{"formula": "CrPtPd6", "sg": "P4/mmm", "xc": "DFT-PBEsol", "computed electronic band gap [eV]": 0.00}
{"formula": "C5H4Br2OS2", "sg": "C2/c", "case": "at 2 GPa", "xc": "HLE16", "computed electronic band gap [eV]": 2.67}
{"formula": "CS2", "sg": "Pbcn", "xc": "evGW0@r2SCAN", "computed electronic band gap [eV]": 6.39}
{"formula": "HfZrTiPd2Ni2As4", "sg": "Pm", "xc": "DFT-HSE06", "computed electronic band gap [eV]": 0.00}
{"formula": "Se2S", "sg": "P2_1", "case": "-3.6% equibiaxial strain in (001), other strain components zero", "xc": "rev-vdW-DF2", "remark": "doubtful: it relaxed to a cell whose proportions differ from the given one's by over 8%", "computed electronic band gap [eV]": 1.11}
{"formula": "Fe3Al2", "sg": "Fdd2", "case": "(010) plane strained biaxially by -1.6%", "xc": "DFT-PBEsol", "computed electronic band gap [eV]": 0.00}
{"formula": "PbSc2RuO6", "sg": "R3", "xc": "DFT-HSE06", "computed electronic band gap [eV]": 1.38}
{"formula": "C6H7N3OS", "sg": "P2_1/c", "case": "at a pressure of 2 GPa", "xc": "DFT (LDA)", "computed electronic band gap [eV]": 2.23}
{"formula": "RbTl2TaF8", "sg": "P2/m", "xc": "DFT-HSE06", "computed electronic band gap [eV]": 4.22}
{"formula": "SrLaNO", "sg": "R3m", "xc": "DFT-PBEsol", "remark": "doubtful: it relaxed to a cell whose proportions differ from the given one's by over 8%", "computed electronic band gap [eV]": 1.50}
{"formula": "MgCdGe2P4", "sg": "I-4", "case": "in the MgCdSi2P4 lattice", "xc": "DFT-HSE06", "computed electronic band gap [eV]": 1.98}
{"formula": "HfTi2N2", "sg": "Immm", "xc": "DFT-HSE06", "computed electronic band gap [eV]": 0.00}